r2SCAN meta-GGA gives Ge4Ir3Mg2Pt (P-4m2, No. 115) a Bader volume averaged over Mg sites of 6.7 Å³, a Bader volume averaged over Pt sites of 21.0 Å³, a Bader volume averaged over Ir sites of 25.0 Å³ and a Bader volume averaged over Ge sites of 15.2 Å³. r2SCAN meta-GGA gives GeSb2Se2Te2 (R-3m) (at 0.5 GPa) a volume of 26.6 A^3/atom. r2SCAN+rVV10 predicts that Cs2FH2 (C2/m, No. 12) has a hull distance of 64 meV per atom, a cohesion energy of 2.65 eV per atom and a theoretical density of 3.71 g cm⁻³. r2SCAN+rVV10 predicts that trigonal SrSb2O6 (11-20) on a trigonal SrMg2N2 (0001) substrate has a separation work of 1.85 J/m2, a d_min (film–substrate) of 1.94 Å and an interfacial dipole of 1.93 eV.